PET-OMat-S (machine-learned potential) run on trigonal lead manganese zinc fluoride PbMnZnF6 (P312) finished: mean atomic volume = 16 Å3/atom